DFT results

PBEsol predicts that AuInTe2 [#156] has a unit cell volume (4 atoms) of 130.9 Å³ and a volume per atom of 32.73 Å³.

PBEsol predicts that γ′-TiCo3 has a unit cell volume (Z = 1) of 44.44 Å³.